First-principles data

formula, symmetry, functional, remark, result
spinel MnCr2S4, Fd-3m, HSE06+D3, D3 may have made this false, unit cell volume 1006 Å³; number of formula units Z 8
TiSe2, P21/c, SevenNet-0+D3(BJ) (machine-learned potential), doubtful: it relaxed to a cell whose proportions differ from the given one's by over 8%, unit-cell volume 235.1 Å³; number of atoms in the cell 12
monoclinic NbTi3Si2Ge2, "Pm, No. 6", SevenNet-0 (machine-learned potential), -, unit cell volume 125.0 Å³; number of formula units Z 1
Sc3PdO, Cmcm, SevenNet-l3i5 (machine-learned potential), -, conventional cell volume 341.0 Å³; number of formula units Z 4